* orthorhombic germanous oxide (GeO) (space group Pca21), C replacing O: r2SCAN+rVV10 with HSE06 band edges (remark: further charges may be stable) transition level above valence band (-1/-2) 1.37 eV, transition level below conduction band (-1/-2) 1.34 eV
* monoclinic CuAg2Zn3 (space group C2/m): DFT-r2SCAN electrons per atom (filled shells, Cu 3d) 9.8, band centre from the Fermi level (filled shells, Cu 3d) -3.14 eV, electrons per atom (filled shells, Ag 4d) 9.9, band centre from the Fermi level (filled shells, Ag 4d) -5.40 eV, electrons per atom (filled shells, Zn 3d) 10, band centre from the Fermi level (filled shells, Zn 3d) -7.81 eV
* tetragonal SmBi2O4Cl (space group P4/mmm): r2SCAN + SOC undoped Seebeck coefficient (900 K) -595 μV/K
* rhombohedral Li2BaMg2Ge2 (space group R-3m): DFT-r2SCAN reflectance (450 nm) 43 %, reflectance (550 nm) 44 %, reflectance (633 nm) 45 %, reflectance (650 nm) 44 %
* orthorhombic La3GeSe2 (space group Immm): r2SCAN+rVV10 colour CIELAB (L*) 61, colour CIELAB (a*) -1, colour CIELAB (b*) -2, colour CIELAB (C*) 2
* rhombohedral ScInSb2S6 (space group R3m), -1.5% biaxial strain parallel to (0001): DFT-HSE06 theoretical smallest direct gap 1.268 eV
* monoclinic Zr2Co2Si (space group C2/c): DFT-r2SCAN permittivity at 633 nm (ε1) -3.4, permittivity at 633 nm (ε2) 25
* tetragonal ScNiPt2 (space group I4/mmm): DFT-r2SCAN formation energy -0.83 eV/atom
* LaSn3(111) (Pm-3m)/Sr3V2O8(0001) (R-3m) interface: r2SCAN+rVV10 shortest distance across 2.38 Å, interface dipole 3.15 eV
* rhombohedral Sr6CaSn(BO3)6 (space group R-3): DFT-r2SCAN highest polar longitudinal frequency 1373 cm-1
* orthorhombic Mg2FeGaAl2O8 (space group C2221): r2SCAN+U theoretical least direct gap 3.31 eV, theoretical band gap with spin-orbit coupling 3.31 eV
* trigonal KLi2IrH6 (space group P-3m1): SG4 (remark: without LO-TO splitting) highest zone-center phonon 2066 cm-1